First-principles data

- ZrPN₃(221̄) surface (#15), 2 N termination above N, from the bulk band edges: DFT-r2SCAN surface electron affinity 4.04 eV
- Sc₄O₄S₃(100) surface (#38), a half layer of ScO termination above S, from the bulk band edges: DFT-HSE06 surface electron affinity 3.16 eV
- Cu2Ga2SeS3 (C2), (11-1) surface, ending in Cu over GaS2, from the bulk band edges: DFT-r2SCAN surface electron affinity 4.19 eV
- Mn₂SnF₆(112̄0) surface (#162), 5.5 Å thin film: r2SCAN+rVV10 surface electron affinity 2.48 eV
- LiMg₂RuH₇(101̄1) surface (#194), MgH₃ (out of LiMgH₃) termination above H (out of MgH₂), Ru, MgH (out of MgH₂) and LiMgH₃, from the bulk band edges: DFT-r2SCAN surface electron affinity 2.16 eV
- Ca₄N₂BrI(112̄0) surface (#166), 5.6 Å thin film: rev-vdW-DF2 surface electron affinity 2.87 eV
- SrMgSi(101) surface (#62), SrSi termination above Sr, from the bulk band edges: DFT-HSE06 surface electron affinity 2.19 eV
- SnTeS₄, sheet: DFT-r2SCAN electron affinity 5.11 eV
- C₁₂H₈N₄S₄Zn(110) surface (#15), H termination above S (out of CS), S, C (out of CS), S and C, from the bulk band edges: DFT-HSE06 surface electron affinity 2.46 eV
- TeOF2 (P21), (001) surface, ending in F over Te, from the bulk band edges: DFT-HSE06 surface electron affinity 2.89 eV
- BiIn₂Te₄(100) surface (#126), Te termination above Te and BiIn₂, from the bulk band edges: r2SCAN+rVV10 surface electron affinity 4.49 eV
- Ba₂YAg₅S₆(101̄) surface (#12), Ag termination above Ag, from the bulk band edges: DFT-HSE06 surface electron affinity 2.74 eV
- pyrite-type MnSe2 (Pa-3), (100) surface, ending in Se over Mn, from the bulk band edges: DFT-r2SCAN surface electron affinity 4.11 eV
- PbSnTe₂(011̄8) surface (#160), Te termination above Pb, from the bulk band edges: DFT-HSE06 surface electron affinity 4.02 eV
- MgBr₂(0001) surface (#164), Br termination above Mg, from the bulk band edges: DFT-HSE06 surface electron affinity 2.39 eV
- Ba₂ZnSbP(101̄) surface (#11), Sb termination above Ba, from the bulk band edges: DFT-HSE06 surface electron affinity 2.36 eV
- LiSr2ReN4 (P21/m), (10-1) surface, ending in Li over Sr, from the bulk band edges: DFT-r2SCAN surface electron affinity 0.88 eV
- La2CoMnO6 (R-3), (10-11) surface, ending in half a plane of Co over O, from the bulk band edges: r2SCAN+U surface electron affinity 2.55 eV
- Ba₄Bi₂S(110) surface (#12), 8.9 Å thin film: DFT-r2SCAN surface electron affinity 1.93 eV
- Ba3P4O13 (P-1), (2-10) surface, ending in O over O (out of 3 O), 2 O (out of 3 O) and 3 O, from the bulk band edges: DFT-r2SCAN surface electron affinity 1.98 eV
- K₃HSe₂O₈(100) surface (#15), K termination above 2 O, from the bulk band edges: DFT-HSE06 surface electron affinity 0.91 eV
- Nb₃O₅(112) surface (#9), 5 O termination above 6 Nb, from the bulk band edges: DFT-r2SCAN surface electron affinity 4.05 eV
- ordered inverse spinel Zn₂SnO₄(110) surface (#91), a half layer of Zn termination above ZnO, from the bulk band edges: DFT-HSE06 surface electron affinity 3.94 eV; vs measured: Zn2SnO4 (Fd-3m): surface electron affinity 4.33 eV
- rocksalt KH(110) surface, a half layer of KH termination above KH, from the bulk band edges: DFT-r2SCAN surface electron affinity 0.25 eV